DFT (r2SCAN) gives Rh3Ti4 in R-3 an RMS Fermi velocity vF,rms of 2.30 10⁵ m/s.